DFT results

According to r2SCAN, monoclinic Sn3InLu2O6 (space group C2/m) (biaxial ε∥ = -2%, (010) plane) has a lowest optical phonon at the zone centre (negative if imaginary) of 43.57 cm⁻¹.

At the PBEsol level, orthorhombic Au2BaSiSe4 (space group I222) shows a volume of 26 Å³ per atom.

At the the Boltzmann equation for a metal (on r2SCAN's electron-phonon coupling, with PBEsol's spin-orbit correction) level, cubic TcWTa2 (space group Fm-3m) (spin-orbit: if heavy) shows a phonon-limited resistivity at 300 K of 5.98 μΩ cm, a phonon-limited resistivity at 300 K along the best direction in r2SCAN, with any correction for spin-orbit coupling of 5.98 μΩ cm, a ratio of the highest to the lowest resistivity by direction in r2SCAN, with any correction for spin-orbit coupling of 1.00, a mean free path of electrons at 300 K in r2SCAN, with any correction for spin-orbit coupling of 18.1 nm, a Drude lifetime of the electrons at 300 K in r2SCAN, with any correction for spin-orbit coupling of 20.6 fs and a resistivity at 300 K of a square wire 8 nm wide in r2SCAN, with any correction for spin-orbit coupling of 19.8 μΩ cm.

At the G0W0 from HSE06 with spin-orbit coupling level, orthorhombic Hg2TeSe (space group Cmmm) (start: HSE06) shows a margin of the class by G0W0 of 0.24 eV, an inversion energy by G0W0 (negative if inverted) of -0.24 eV and a lasting inversion energy by G0W0 of -0.24 eV.

At the r2SCAN with spin–orbit coupling level, n-type conduction in inverse perovskite SnCa3O (remark: The undoped crystal's own electrons and holes change the coefficient by 10 μV/K or more up to 10¹⁸ per cm³ at 300 K, up to 10¹⁹ at 600 K and up to 10²⁰ at 900 K, and the second set's often at heavier doping and lower temperature too. Those values hang on the gap, and on giving electrons and holes the same relaxation time. r2SCAN usually makes a gap too narrow. HSE06 gives these bands a gap of 0.23 eV) shows a highest power factor over relaxation time (300 K) of 3.7 ×10¹⁰ W/(m K² s), a highest power factor over relaxation time (600 K) of 11 ×10¹⁰ W/(m K² s) and a highest power factor over relaxation time (900 K) of 20 ×10¹⁰ W/(m K² s).

According to r2SCAN+rVV10, C5H12AlN (space group P21/c) has a formation energy of -0.2 eV per atom.

At the r2SCAN+rVV10 level, orthorhombic Tl2TeS3 (space group Pnma) (temperature: 300 K) shows a lattice thermal conductivity of 0.60 W/(m K), an isotopically pure lattice thermal conductivity of 0.61 W/(m K), a lattice thermal conductivity in 100 nm grains of 0.52 W/(m K), a lattice thermal diffusivity of 0.42 mm²/s, an isochoric heat capacity of 1.45 MJ/(m³ K) and a heat capacity weighted anharmonic linewidth percent of frequency of 5.7.

According to r2SCAN, orthorhombic AgPd6Sc5 (space group Immm) has a unscreened plasma energy of free electrons of 4.72 eV, a least unscreened plasma energy over polarisations of 4.51 eV, a lowest plasmon of 10.20 eV, a plasmonic quality −ε1/ε2 at 633 nm of 0.64, a sunlight absorbed by an opaque piece of 38 % and a daylight through a 10 nm film of 51 %.